Simulation summary

CdCN2 (space group R-3m, #166) / DFT (r2SCAN) / mean linear thermal expansion at 300 K in the full quasi-harmonic approximation by r2SCAN 10.9 10⁻⁶/K / share of the positive part of the expansion at 300 K that modes with a negative Grüneisen parameter cancel, by r2SCAN 4 %
spinel Ni2GeO4 / DFT (r2SCAN) / mean linear thermal expansion at 300 K in the full quasi-harmonic approximation by r2SCAN 6.1 10⁻⁶/K / share of the positive part of the expansion at 300 K that modes with a negative Grüneisen parameter cancel, by r2SCAN 0.00 % / mismatch of the mean linear thermal expansion from 300 to 1000 K with 11 × 10⁻⁶/K by r2SCAN 3.52 10⁻⁶/K
Nb2Ni (space group I4/mcm, #140) / DFT (r2SCAN) / mean linear thermal expansion at 300 K in the full quasi-harmonic approximation by r2SCAN 6.9 10⁻⁶/K / share of the positive part of the expansion at 300 K that modes with a negative Grüneisen parameter cancel, by r2SCAN 0.00 % / thermal stress on silicon for each kelvin (from the expansion by r2SCAN) 1.13 MPa/K